Sc3In2Al [P4/mmm] was studied in MACE-MPA-0 (machine-learned potential), where its volume of the conventional unit cell equals 130.3 Å³ and its number of atoms in the cell equals 6.

Ruddlesden-Popper Ba2PbO4 [I4/mmm] was studied in PBE, where its cell volume equals 258.9 Å³ and its number of atoms in the cell equals 14.

Within r²SCAN, PuRuAsH2 [Cmcm] is found to have a unit cell volume (20 atoms) of 248.6 Å³.

Ni2Te3 [R-3m] was studied in r2SCAN+rVV10, where its cell volume V (hexagonal axes, Z = 6) equals 642.9 Å³.

Within PBE, SiC [Pm] is found to have a unit-cell volume of 84.47 Å³ and a number of atoms in the cell of 8.

Ca3In2Si3O12 [Ia-3d] was studied in r²SCAN, where its unit cell volume equals 1875 Å³ and its number of atoms in the cell equals 160.

Ga4As3P [P-43m] was studied in LDA, where its cell volume equals 172.4 Å³ and its number of formula units Z equals 1.

Mg3S2Te [P3m1] was studied in SevenNet-0 (machine-learned potential), where its unit-cell volume (6 atoms) equals 159.1 Å³ and its volume per atom equals 26.51 Å³.

Within r²SCAN, V5IrSi2 [P-4m2] is found to have a cell volume (8 atoms) of 102.2 Å³ and a volume per atom of 12.78 Å³.

Tl2(BF4)F [I-42m] was studied in r²SCAN, where its unit-cell volume (Z = 4) equals 589.1 Å³ and its volume per atom equals 18.41 Å³.

Within LDA, HfSSe [P3m1] is found to have a unit cell volume of 66.13 Å³, a number of atoms in the cell of 3 and a volume per atom of 22.04 Å³.

BaCuScTeSe2 [Cmcm] was studied in r2SCAN+rVV10, where its cell volume equals 625.9 Å³ and its number of atoms in the cell equals 24.

Within optB88-vdW, SrB6 [Pm-3m] is found to have a unit cell volume of 73.25 Å³ and a number of atoms in the cell of 7.

Within r²SCAN, BaSr5Se2Te4 [C2/m] is found to have a unit cell volume (Z = 2) of 872.5 Å³.

ordered Ca2Au2As0.5P0.5Bi [P3m1] was studied in PBEsol, where its cell volume (12 atoms) equals 274.6 Å³.

ordered InSb0.5As0.5 [P-4m2] was studied in PET-OMat-S+D3(BJ) (machine-learned potential), where its cell volume V equals 127.1 Å³, its number of atoms in the cell equals 4 and its volume per atom equals 31.76 Å³.

Within r²SCAN, beta′-TaRu is found to have a conventional cell volume (Z = 1) of 31.57 Å³.

CrAu2 [Pnma] was studied in HSE06 (remark: not the ground state), where its unit cell volume (12 atoms) equals 208.3 Å³ and its volume per atom equals 17.35 Å³.

Within r2SCAN+rVV10, C9H6AuClN3PS3 [P-1] is found to have a volume of the conventional unit cell (48 atoms) of 656.6 Å³.

AgAl [P2_13] was studied in r²SCAN, where its unit cell volume (Z = 4) equals 132.8 Å³ and its volume per atom equals 16.60 Å³.

Zr4Ta2SiC4 [C2/m] was studied in HSE06, where its conventional cell volume equals 318.2 Å³ and its number of atoms in the cell equals 22.

MgLa3O [Pmmm] was studied in HSE06, where its cell volume V (5 atoms) equals 138.1 Å³.

Ca2La3YO8 [Amm2] was studied in PBEsol, where its unit cell volume (28 atoms) equals 432.9 Å³.

Within LDA, Cu2HgGeSe2Te2 [Fmm2] is found to have a volume of the unit cell (Z = 4) of 796.5 Å³ and a volume per atom of 24.89 Å³.